DFT results

Bi$_2$Se$_2$S in #160 by HSE06 + SOC → σ/τ at zero doping and T = 300 K 0.00063 ×10¹⁸ per Ω m s, σ/τ at zero doping and T = 600 K 0.087 ×10¹⁸ per Ω m s, σ/τ at zero doping and T = 900 K 0.62 ×10¹⁸ per Ω m s
CuAl$_3$As$_2$Se$_2$ in #115 by DFT (PBEsol) (remark: doubtful) → static dielectric constant 11.0
amorphous aluminum-oxygen (40 at.% Al and 60 at.% O), V$_{O}$ defect, avg. over sites by HSE06 hybrid DFT (remark: this method missed its lab check; a learned potential made the glass) → vertical trap level above the valence band edge for q = +1 → +2 1.74 eV, unrelaxed charge transition level, energy below E$_{CBM}$, +1 → +2 in the +1 geometry 3.72 eV, vertical trap level above the valence band edge for q = +1 → 0 5.38 eV, unrelaxed charge transition level, energy below E$_{CBM}$, +1 → 0 in the +1 geometry 0.09 eV, vertical trap level above the valence band edge for q = 0 → +1 1.21 eV, unrelaxed charge transition level, energy below E$_{CBM}$, 0 → +1 in the 0 geometry 4.25 eV
K2Zr(BO3)2 in R-3m, holes by r²SCAN + SOC → thermopower S with 1e+18 carriers/cm³ at 600 K 693 μV K⁻¹, thermopower S with 1e+19 carriers/cm³ at 600 K 494 μV K⁻¹, thermopower S with 1e+20 carriers/cm³ at 600 K 297 μV K⁻¹, thermopower S with 1e+21 carriers/cm³ at 600 K 108 μV K⁻¹
La5CdSi2 in I4/mcm by r2SCAN meta-GGA → heat of formation -0.53 eV/atom
hcp Tl (0001)/hexagonal AlN (0001)A junction by r²SCAN+rVV10 (remark: this method failed a lab check: work of separation) → ideal work of separation 1.13 J m⁻²
NaHg2InBr4 in P1 by r²SCAN+rVV10 → energy above the convex hull 125 meV per atom, atomization energy per atom 2.23 eV/atom, calculated density 5.43 g/cm3, formation energy E$_f$ calculated with spin–orbit coupling (SOC) -0.806 eV/atom
LaCo6Ga6 in Immm by r2SCAN meta-GGA → magnetization 0.64 T, Fermi-level spin polarization -36 %